Calculated properties

With r²SCAN, we obtain for Sr8CuGa2 (C2/m) a bulk modulus B of 17.6 GPa.
With r2SCAN+rVV10, we obtain for YbBr₂ (Pnnm, #58) a bulk modulus B of 26.9 GPa.
Calculations on cubic CsK₂Sb with r2SCAN+rVV10 yield a bulk modulus B of 15.9 GPa.
Calculations on HfRhIn (P-62m, #189) with r²SCAN yield a bulk modulus B of 150 GPa.
With r²SCAN, we obtain for Sr₄HfZr₃O₁₂ (P-1, #2) a bulk modulus B of 162 GPa.
With r²SCAN, we obtain for NaTl₂Al₃F₁₂ (R-3m, #166) a bulk modulus B of 43.2 GPa.
With r²SCAN, we obtain for Zr₂Ni₃RhSi₄ (P-4m2, #115) a bulk modulus B of 190 GPa.
With r2SCAN+rVV10, we obtain for Y₆RhTe₅ (C2/m, #12) a bulk modulus B of 53.3 GPa.
With r2SCAN+rVV10, we obtain for Tm₂Te₃ (Fddd, #70) a bulk modulus B of 38.4 GPa.
Calculations on LaFe2Al10 (Cmcm) with r²SCAN yield a bulk modulus B of 84.6 GPa.
Calculations on Ti8Nb6Al (R-3) with r²SCAN yield a bulk modulus B of 123 GPa.
Calculations on Y₄N₂Te₂Se (C2/m, #12) with r²SCAN yield a bulk modulus B of 43.3 GPa.
Calculations on Hg2CdTe3 (Cc) with r2SCAN+rVV10 yield a bulk modulus B of 42.9 GPa.
Calculations on Y₅Ru₂Sn (I4/mcm, #140) with r²SCAN yield a bulk modulus B of 62.1 GPa.
Calculations on ScTa₂O₆ (P321, #150) with r²SCAN yield a bulk modulus B of 225 GPa.
Calculations on WMnAl (I4mm, #107) with r²SCAN yield a bulk modulus B of 180 GPa.
With r2SCAN+rVV10, we obtain for Na2CdSnS4 (I-4) a bulk modulus B of 19.0 GPa.
Calculations on Sc3CSe (Cmcm) with r²SCAN yield a bulk modulus B of 95.8 GPa.
Calculations on Ho₃ReB₇ (Cmcm, #63) with r²SCAN yield a bulk modulus B of 173 GPa.
With r2SCAN+rVV10, we obtain for C₉H₆O₇Sr (P-1, #2) a bulk modulus B of 20.1 GPa.
With r²SCAN, we obtain for Ag₃PtF₈ (C222, #21) a bulk modulus B of 19.5 GPa.
Calculations on Ba₃Ru₂O₇ (I4/mmm, #139) with r²SCAN yield a bulk modulus B of 134 GPa.